Calculated properties

Fe5Co3Pt2 (P4/mmm) was studied in LDA (remark: another spin order may be lower), where its total magnetic moment equals 19.07 μB per formula unit.
Within r²SCAN+rVV10, Cu2IBr (I-42d) is found to have a total magnetic moment of 0.00 μB per formula unit.
Hf9Re4Cu (P63/mmc) was studied in r2SCAN, where its total magnetic moment equals 0.00 μB per formula unit.
Li3NiFeSc3O8 (C2) was studied in r²SCAN+U, where its total magnetic moment equals 0.00 μB per formula unit.
Bi2Cr3O12 (C2/c) was studied in r²SCAN+rVV10, where its total magnetic moment equals 0.00 μB per formula unit.
PtSnV2Se8 (P3m1) was studied in rev-vdW-DF2 (remark: another spin order may be lower), where its total magnetic moment equals 2.29 μB per formula unit.
BaPd (Fm-3m) was studied in r²SCAN+rVV10, where its total magnetic moment equals 0.00 μB per formula unit.
Within HSEsol, NaMgGaP2 (P3m1) is found to have a total magnetic moment of 0.00 μB per formula unit.